DFT results

Q: What does r2SCAN give for Li$_{3}$Fe$_{3}$GeAs$_{2}$ (space group P$\bar{6}$2m)?
A: The volume of the conventional unit cell (9 atoms) is 135.2 Å³.

Q: What does LDA give for In$_{2}$Al$_{2}$AsSb$_{3}$ (space group R3m)?
A: The volume of the conventional unit cell (hexagonal axes) is 708.4 Å³ and the number of formula units Z is 3.

Task: estimate the PBEsol result for Ba2CaNb3O9 (space group Cmmm).
Answer: volume of the conventional unit cell 396.4 Å³ and number of atoms in the cell 30

Task: estimate the r2SCAN result for YPdGa2 (space group Cmcm).
Answer: volume of the conventional unit cell 293.3 Å³, number of atoms in the cell 16 and volume per atom 18.33 Å³